Task: estimate the r2SCAN result for yttrium borate (YBO3) in R-3c.
Answer: cell volume V (hexagonal axes, 30 atoms) 356.4 Å³